Computed values

formula  symmetry  method  distance to the convex hull [meV per atom]  energy of cohesion [eV atom⁻¹]  total DOS at the Fermi energy [per eV per atom]  bare electronic specific heat coefficient γ [mJ/(mol K²)]  ρ [g/cm3]
La3 Mn1 N5  I4/mcm  r²SCAN  0.0  5.57  0.36  7.56  6.81
Ag1 La3 Ni8  R3m  r²SCAN  40  4.55  0.55  15.6  8.91